DFT results

We ran DFT (r2SCAN) on MoLa₂SiO₈ (P2₁/c, monoclinic) and found that its rms displacement at 298 K (Si, a) is 0.072 Å, its rms displacement at 298 K (Si, b) is 0.074 Å, its rms displacement at 298 K (Si, c) is 0.065 Å, its rms displacement at 298 K (O, a) is 0.101 Å, its rms displacement at 298 K (O, b) is 0.100 Å and its rms displacement at 298 K (O, c) is 0.099 Å. When P vacancy in MgPSeS2 (C2/m) is calculated with r2SCAN+rVV10 with HSE06 band edges, the zero phonon line (hole capture at charge -1) is 1.74 eV, the relaxation energy (hole capture at charge -1) is 0.93 eV, the mean phonon energy (hole capture at charge -1) is 12 meV, the lower bound on the Huang Rhys factor (hole capture at charge -1) is 76.9, the classical barrier to nonradiative capture (hole capture at charge -1) is 0.18 eV and the emission peak if radiative (hole capture at charge -1) is 0.81 eV.